Computed values

W-Co-In compound WCo3In2 (space group P4/mmm); LAK; density of states within about 0.2 eV of the Fermi level: 0.828 states/eV per atom
CoCuAl (space group P3m1); r²SCAN; density of states within about 0.4 eV of the Fermi level: 0.485 states/eV per atom; spin polarisation near the Fermi level: -27.05 %; largest spin moment on one atom: 1.520 μB
arsenic dioxide (AsO2) (space group P-1), at 600 K; r2SCAN+rVV10; median free path (heat carriers): 16 nm; median speed (heat carriers): 2.4 km/s; median lifetime (heat carriers): 6.1 ps
Ba2Sr(BO3)2 (space group R-3m); r²SCAN (remark: without LO-TO splitting); highest zone-center phonon frequency: 1226 cm⁻¹
Ru16Si15Te (space group Fm-3m); r²SCAN; formation energy: -0.5 eV per atom
KAg2AsO4 (space group I-42m); r²SCAN; density: 5.35 g/cm³
magnesium aluminum oxide (MgAl10O16) (space group R3m); r²SCAN; strongest Raman line: 254 cm-1; strongest Raman line percent of area: 11; strongest Raman line efficiency: 3.0 ×10⁻⁹ per cm per sr; total Raman efficiency: 28 ×10⁻⁹ per cm per sr; mean electronic permittivity: 2.96
Mo (110) coating on Ti2N (111) (anti-rutile structure); r2SCAN+rVV10; work of separation: 3.74 J/m²; work of adhesion (at most twice the metal's surface energy): 3.74 J/m²; contact angle: 83.8 degrees; spacing: 2.12 Å
Zr2TaPd (space group P4/mmm); r²SCAN; absorption of a small sphere in water (400 to 700 nm): 18 μm²/μm³; absorption of a small sphere in water (700 to 1350 nm): 3.8 μm²/μm³
gadolinium indium oxide (Gd3InO6) (space group R-3); r2SCAN shifted to the HSE06 gap; onset of direct absorption at 1 per μm: 5.22 eV; calculated onset above band gap: 0.25 eV; onset of direct absorption at 10 per μm: 6.08 eV; direct absorption at 589 nm: 0.00 per μm; efficiency of an ideal solar cell 0.5 μm thick by direct absorption: 0.0 %
lanthanum tin bromide (La5Sn3Br) (space group P63/mcm); r²SCAN; unscreened plasma energy of free electrons: 1.44 eV; least unscreened plasma energy over polarisations: 1.12 eV; lowest plasmon: 9.83 eV; sunlight absorbed by an opaque piece: 54 %; daylight through a 10 nm film: 29 %; width of hyperbolic range: 0.00 eV
C6H16O14 (space group P-1), at 0.5 GPa; HSE06+D3; lattice constant a: 6.071 Å; lattice constant b: 6.877 Å; lattice constant c: 7.183 Å; density: 2.032 g/cm³; mean distance to the nearest neighbour: 1.049 Å; shortest distance from H to its first shell of neighbours: 0.971 Å
rubidium bismuth vanadium oxide (Rb3Bi2V3O12) (space group C2/c); HSE; calculated band gap: 4.2 eV
TaWCN (space group P-6m2), neutral V_N, 32-atom cell, from the pure elements; r²SCAN; formation energy: 4.1 eV
barium platinum iridium oxide (BaPtIrO6) (space group P312); r2SCAN and HSE06; electronic permittivity: 6.76; ionic permittivity: 6.59; refractive index: 2.60; birefringence: 0.929; reflectance below the gap: 0.198; electronic polarisability: 21.7 Å³ per formula unit
GaAlSb2 (space group C2/m); PET-OMat-S+D3(BJ) (machine-learned potential); lowest optical phonon at the zone centre (negative if imaginary): 30.54 cm⁻¹; mean lattice thermal conductivity at 300 K: 11.80 W/(m K); mean lattice thermal conductivity at 300 K with a single isotope of each element: 11.97 W/(m K)
ytterbium aluminum boride (YbAlB4) (space group Cmmm); r²SCAN; electrons per atom (filled shells, Yb 5d): 2.0; band centre from the Fermi level (filled shells, Yb 5d): -5.12 eV; electrons per atom (filled shells, Yb 4f): 13.6; band centre from the Fermi level (filled shells, Yb 4f): -0.46 eV; electrons per atom (filled shells, Al 3p): 1.5; band centre from the Fermi level (filled shells, Al 3p): -6.47 eV
strontium palladium fluoride (SrPd2F6) (space group C2/m); r2SCAN+SOC; valence spin splitting: 0.00 meV; valence spin splitting coefficient α: 0.00 eV Å; conduction spin splitting: 0.00 meV; conduction spin splitting coefficient α: 0.00 eV Å
ordered Mg0.5Zn0.5O (space group I-42d), Mn_Zn, under +0.75% of biaxial strain in the (001) plane, 1 in 8; DD-RSH-CAM (remark: doubtful); calculated widest gap near the Fermi level: 4.478 eV [measured: Mg0.5Zn0.5O (alloy): band gap 4.5 eV (film, metastable solid solution)]
lithium zinc fluoride (Li2ZnF4) (space group C2/m); r²SCAN; volume: 11 Å³ per atom
CsVO2(SeO3) (space group P21), (001) surface, top layer O, then Se and Cs; r²SCAN; outer atoms move out from slab middle (O): -0.24 Å
K3LiP2O7 (space group C2221), (001) surface, ending in half a plane of K over O, from the bulk band edges; r²SCAN; surface ionization energy: 5.1 eV
calcium iron lead oxide (Ca2FePbO6) (space group I4/m), on the lattice of Sr2FePbO6; GGA-PBEsol; density of states within about 0.2 eV of the Fermi level: 0.295 states/eV per atom; spin polarisation near the Fermi level: -35.47 %; largest spin moment on one atom: 2.423 μB
CuCr2PaO8 (space group I-4m2); r2SCAN+U; Neel temperature: 6.5 K; mean field temperature: 8.3 K; Curie Weiss temperature: -3.4 K; magnon bandwidth: 2.9 meV; fastest magnon speed: 1.1 km/s; slowest magnon speed: 0.66 km/s
Sr-Pt-Zn compound Sr2PtZn (space group P63/mmc); r2SCAN+rVV10; volume: 32 Å³ per atom
sodium silver chloride (NaAg4Cl5) (space group I4/mmm), +1.5% uniaxial strain along [001]; GGA-PBEsol; volume: 21 Å³ per atom
SiSeS (space group P21/c); DD-r2SCANH with spin-orbit coupling; excess of the least direct gap over the band gap by DD-r2SCANH: 0.02 eV
Bi12SiO20 (space group I23), neutral O vacancy, site 24f at 0.01 0.37 0.75, O-rich; r²SCAN; formation energy: 3.3 eV
Sc4C2SbAs (space group P-6m2), +1% biaxial strain in the (11-20) plane; r²SCAN; calculated band gap: 0.0 eV
zirconium gallium antimonide (Zr5GaSb3) (space group P63/mcm); r²SCAN; states at Fermi level with spin-orbit coupling: 0.36 per eV per atom
Be2Cd3SSe4 (space group I-4m2), -3% biaxial strain in the (001) plane; HSE; calculated band gap: 1.9 eV
samarium(III) phosphate (SmPO4) (space group P6422); r²SCAN; nearest neighbours (P–O): 1.54 Å; nearest neighbours (Sm–O): 2.38 Å